Computed values

Calculations on La3Ni4Si4 (Immm) with DFT (r2SCAN) yield a superconducting gap of 0.38 meV, a gap spread of 53 %, a London penetration depth of 76 nm, a coherence length of 110 nm, a Sommerfeld coefficient with phonon enhancement of 30 mJ/(K² mol of formula units) and a states of both spins at Fermi level of 0.73 per eV per atom. With DFT (r2SCAN), we obtain for tetragonal Sr2Sn2AsP (P4mm) a superconducting gap of 0.26 meV, a gap spread of 68 %, a London penetration depth of 62 nm, a coherence length of 390 nm, a Sommerfeld coefficient with phonon enhancement of 6.7 mJ/(K² mol of formula units) and a states of both spins at Fermi level of 0.29 per eV per atom. Calculations on monoclinic Zr6C5O (C2/m) with DFT (r2SCAN) yield a superconducting gap of 0.054 meV, a London penetration depth of 48 nm, a coherence length of 2100 nm, a Sommerfeld coefficient with phonon enhancement of 8.1 mJ/(K² mol of formula units), a states of both spins at Fermi level of 0.21 per eV per atom and a plasma energy of 4.8 eV. Calculations on Zr4C2SbSe (P-6m2) with PBEsol+SOC yield a superconducting gap of 0.024 meV, a London penetration depth of 58 nm, a coherence length of 3500 nm, a Sommerfeld coefficient with phonon enhancement of 8.7 mJ/(K² mol of formula units), a states of both spins at Fermi level of 0.34 per eV per atom and a plasma energy of 4.0 eV.